First-principles data

formula, symmetry, system, functional, result
monoclinic SnHg₃Ba₂, "Cm, monoclinic", -, r²SCAN, electric field gradient V_zz at Sn -5.62 ×10²¹ V/m²; EFG asymmetry parameter η at the Sn site 0.51
tetragonal PbK₂P₄O₁₂, "I4̄, tetragonal", electrons, r²SCAN with spin–orbit coupling, Seebeck coefficient at room temperature and a carrier concentration of 1e+18 cm⁻³ -605 uV/K; Seebeck coefficient at room temperature and a carrier concentration of 1e+19 cm⁻³ -407 uV/K; Seebeck coefficient at room temperature and a carrier concentration of 1e+20 cm⁻³ -214 uV/K; Seebeck coefficient at room temperature and a carrier concentration of 1e+21 cm⁻³ -59 uV/K
Ca4AgInN2, Amm2, -, r²SCAN, "ε″ (interband, 0.5 eV) 33; ε″ (interband, 0.75 eV) 23; ε″ (interband, 1 eV) 16; ε″ (interband, 1.25 eV) 8.1; ε″ (interband, 1.5 eV) 9.6; ε″ (interband, 2 eV) 9.1"
monoclinic HgSr₂O₂Cl₂, "C2/m, monoclinic", biaxially strained by -0.5% in the (001) plane, PBEsol, lowest zone-center optical phonon frequency (negative if imaginary) 33.77 cm⁻¹; one-third of the trace of the high-frequency dielectric tensor 3.635; mean long-wavelength refractive index 1.907